First-principles data

Mg2NdSi2 (space group No. 123) by HSE06 (remark: other calculations of this phase find no net moment) -> magnetic moment per formula unit 3.02 μB
cubic SrZrO3 (space group Pm-3m) by r2SCAN+rVV10 -> magnetic moment per formula unit 0.00 μB
Cr2CN (space group No. 25) by r2SCAN -> magnetic moment per formula unit 0.00 μB
cubic GeTe (space group No. 225) by r2SCAN+rVV10 -> magnetic moment per formula unit 0.00 μB
Mg3Ir4Ga8 (space group No. 221) by r2SCAN -> magnetic moment per formula unit 0.00 μB
Ta3ReB4 (space group Pmm2) by PBE -> magnetic moment per formula unit 0.00 μB
AgMgBeAlTe4 (space group I-4) by r2SCAN+rVV10 -> magnetic moment per formula unit 0.00 μB
Sc3RhO6 (space group C2/m) by r2SCAN+rVV10 -> magnetic moment per formula unit 0.00 μB